DFT results

According to anisotropic Eliashberg theory in PBEsol, PtTeSe [#156] has a Tc (aniso. Eliashberg) of 0.0 K.